First-principles data

AlSb (Cm) / PET-OMAD-S (machine-learned potential) / volume of the unit cell 292.3 Å³ / number of formula units Z 6
RbK2Tb(PO4)2 (P-3m1) / r2SCAN / volume of the unit cell (Z = 1) 215.6 Å³
Mn4CoPd15 (P4/mmm, No. 123) / PBEsol / unit-cell volume (Z = 1) 284.6 Å³ / volume per atom 14.23 Å³
HfNiH3 (Cmcm, No. 63) / r2SCAN / conventional cell volume (Z = 4) 152.6 Å³
In5AlN4P2 (Cm, No. 8) / LDA / unit cell volume 407.8 Å³ / number of atoms in the cell 24
TaS (P-6m2, No. 187) / LDA / unit cell volume 29.47 Å³ / number of formula units Z 1
wurtsalt ZnZrN2 (P3m1, No. 156) / r2SCAN+rVV10 / cell volume V (4 atoms) 48.76 Å³
WAu5 (P2/m, No. 10) / HSE06 (remark: doubtful: the cells may be in different spin or electronic states, so their differences needn't come from the stated change) / volume of the conventional unit cell 102.9 Å³ / number of atoms in the cell 6 / volume per atom 17.14 Å³